First-principles data

| crystal | space group | method | result |
|---|---|---|---|
| Co5PdGe3 | Amm2 | MACE-MPA-0 (machine-learned potential) | volume of the unit cell 228.7 Å³; number of atoms in the cell 18 |
| iron(II) diphosphate | P21/c | r2SCAN meta-GGA | volume of the unit cell (Z = 2) 242.8 Å³ |